Computed values

formula  space group  system  method  smallest direct quasiparticle gap from G0W0 on top of HSE06 [eV]  E_g^dir − E_g (HSE06+G0W0) [eV]
Ba5S3H2F10  P1  start: HSE06  G₀W₀@HSE06  4.48  0.07
sodium magnesium tin antimonide Na5MgSnSb  P-6m2  start: HSE06  G₀W₀@HSE06  0.81  0.00
Li6NI3  I4/m  -  G₀W₀@HSE06  4.67  0.14
CsRb2KS4  C2  -  G₀W₀@HSE06  4.64  0.09